r2SCAN+rVV10 shifted to the HSE06 gap run on As1 Ba2 K1 O1 [P4/mmm] finished: refractive index at long wavelengths = 2.63, electronic permittivity = 6.91, refractive index at 589 nm = 2.88, birefringence at long wavelengths = 0.261, birefringence at 589 nm = 0.012, onset of direct absorption at 1 per μm = 1.05 eV
r2SCAN+rVV10 run on Ba3P2O8(0001)/cubic zirconia(111) junction finished: work of separation = 0.325 J/m², shortest distance across = 2.83 Å, interface dipole = -0.317 eV
r2SCAN+rVV10 run on barium zirconate (110)/Cu2CdSiTe4(001) junction, lattice match 2 finished: work of separation = 0.650 J/m², shortest distance across = 1.94 Å, interface dipole = -0.749 eV
r2SCAN run on Br1 I2 La1 [P2_1/m] (remark: doubtful) finished: mean electron mass = 4.26 electron masses
r2SCAN+rVV10 run on ordered Hg0.5Cd0.5Se [P-4m2] finished: energy above hull = 17 meV/atom, cohesive energy = 2.34 eV/atom, density = 6.81 g/cm³, formation energy with spin-orbit coupling = -0.478 eV/atom
r2SCAN run on Cr2 S4 V1 [C2/m], 300 K finished: frequency below which heat is carried in 100 nm grains (50%) = 103 cm-1, frequency below which heat is carried in 100 nm grains (90%) = 186 cm-1
r2SCAN+rVV10 shifted to the HSE06 gap run on K3 Pm3 Se8 Th1 [R-3m] (remark: 4f levels left out) finished: calculated onset above band gap = 0.40 eV, onset of direct absorption at 10 per μm = 3.35 eV, direct absorption at 589 nm = 0.00 per μm, efficiency of an ideal solar cell 0.5 μm thick by direct absorption = 3.1 %
HSE06 run on YMn3Al4O12 [Im-3] (remark: not the ground state) finished: bulk modulus = 233 GPa
r2SCAN run on ordered Ba1.5Sr1.5Zn2 [Amm2] finished: density = 4.11 g/cm³
HSE06 with spin–orbit coupling run on In1 S3 Si1 [C2/m], negative charge carriers (e⁻) finished: highest power factor over relaxation time (300 K) = 12 ×10¹⁰ W/(m K² s), highest power factor over relaxation time (600 K) = 35 ×10¹⁰ W/(m K² s), highest power factor over relaxation time (900 K) = 58 ×10¹⁰ W/(m K² s)
r2SCAN+rVV10 run on Ag2 Hg1 Se2 Si1 Te2 [C2] finished: mean electron mass = 0.15 electron masses
r2SCAN+rVV10 run on Cs1 S2 Tb1 [R-3m] finished: highest phonon frequency = 292 cm-1, highest longitudinal phonon frequency at gamma = 292 cm-1, mean phonon frequency = 152 cm-1, Debye temperature of the mean phonon frequency = 292 K, widest phonon gap = 30 cm-1, zero point energy = 28.3 meV/atom
HSE06 with r2SCAN's spin-orbit shift run on 1L-hafnium triselenide/1L-WSi2N4 finished: calculated lower sheet's gap = 2.73 eV, calculated upper sheet's gap = 1.05 eV
r2SCAN+rVV10 run on Pu1 Ra2 S6 [P4_2/nmc] finished: sizes of spin moments (with spin-orbit coupling, Pu) = 3.94 μB
r2SCAN run on Al1 Ca2 Sn1 [P2_1/m] finished: colour CIELAB (L*) = 73, colour CIELAB (a*) = 2, colour CIELAB (b*) = 1, colour CIELAB (C*) = 2
PBEsol+DMFT at 600 K with a fixed double counting run on Ta2W3Mo2 [R-3m] finished: magnetic ions' share of the states at the poorer edge of the gap by DMFT, taken as 0 if there is no gap or a wide band sets it = 0.00 %